Crystal; Space group; Method; Result; lab value
CaAl2O4; P21; r²SCAN, harmonic; "first phonon band gap edge ratio from r2SCAN (upper/lower, 1 when there is no gap) 1.04; phonon zero-point energy computed with the r2SCAN functional 81.9 meV/atom; harmonic vibrational entropy at 298 K from r2SCAN 113.4 J/(mol K)"; CaAl2O4 (P21/c): standard entropy = 114.22 J/(mol K) (298 K)
Ag1 As2 In3 Te2; P-4m2; r²SCAN+rVV10; "E_hull 10 meV/atom; cohesive energy of the solid 3.11 eV/atom; electronic density of states at the Fermi level N(EF) 0.002 per eV per atom; bare electronic specific heat coefficient γ 0.032 mJ/(mol K²); density ρ 5.80 g cm⁻³; formation energy per atom including spin-orbit coupling -0.331 eV/atom"; -
Cu3 Ga8 Pd1; Pm-3m; r2SCAN meta-GGA; "E_hull 0.0 meV/atom; cohesive energy of the solid 3.40 eV/atom; electronic density of states at the Fermi level N(EF) 0.29 per eV per atom; bare electronic specific heat coefficient γ 8.2 mJ/(mol K²); density ρ 7.30 g cm⁻³"; -
Cu1 Ni2 Rh1; Cm; r2SCAN meta-GGA; "E_hull 44 meV/atom; cohesive energy of the solid 4.62 eV/atom; electronic density of states at the Fermi level N(EF) 0.75 per eV per atom; bare electronic specific heat coefficient γ 7.04 mJ/(mol K²); density ρ 10.06 g cm⁻³"; -
C3 Si1 Ti1 W1; P3m1; PBEsol+DMFT; Sommerfeld coefficient γ 7.140 mJ/(mol K²); -
orthorhombic CuGeO3; Pmma; harmonic phonons (r²SCAN+U+rVV10, with PBEsol+U's Born charges); "r2SCAN+U top-to-bottom frequency ratio of the first phonon gap (1 if gapless) 1.12; phonon zero-point energy EZP from r2SCAN with a Hubbard U correction 73.2 meV/atom; S_vib (298 K, r2SCAN+U) 97.0 J/(mol K); harmonic isochoric heat capacity at 298 K from r2SCAN with a Hubbard U correction 90.5 J/(mol K)"; -
Li2Zr3N4; R-3m; r²SCAN, harmonic, at constant volume; harmonic heat capacity CV at 298 K (r2SCAN) 169.2 J/(mol K); -
C12H8MnN2O4; C2/c; r²SCAN+rVV10; "heat capacity at constant volume (50 K) 57 J/(mol K); heat capacity at constant volume (100 K) 122 J/(mol K); heat capacity at constant volume (200 K) 202 J/(mol K); heat capacity at constant volume (298 K) 275 J/(mol K); heat capacity at constant volume (600 K) 440 J/(mol K); heat capacity at constant volume (1000 K) 545 J/(mol K)"; -
NdScSi; I4/mmm; r2SCAN meta-GGA; "E_hull 0.0 meV/atom; electronic density of states at the Fermi level N(EF) 0.51 per eV per atom; bare electronic specific heat coefficient γ 3.63 mJ/(mol K²); density ρ 4.91 g cm⁻³; μ_net without 4f moments 0.99 μB per formula unit"; -
Ac1 As4 La1 Th2; P2/m; r²SCAN+rVV10; "E_hull 2 meV/atom; cohesive energy of the solid 5.84 eV/atom; electronic density of states at the Fermi level N(EF) 0.40 per eV per atom; bare electronic specific heat coefficient γ 7.60 mJ/(mol K²); density ρ 8.14 g cm⁻³; formation energy per atom including spin-orbit coupling -1.716 eV/atom"; -
Al1 H1 Te1; P21/c; PET-MAD, harmonic, at constant volume, on a structure that the potential relaxed and DFT didn't; constant-volume heat capacity CV at 298 K (MLIP, harmonic approximation) 52.5 J/(mol K); -
Co3 Ge1 Zr4; Pm; r2SCAN meta-GGA; "E_hull 122 meV/atom; cohesive energy of the solid 5.47 eV/atom; electronic density of states at the Fermi level N(EF) 0.58 per eV per atom; bare electronic specific heat coefficient γ 10.96 mJ/(mol K²); density ρ 7.44 g cm⁻³"; -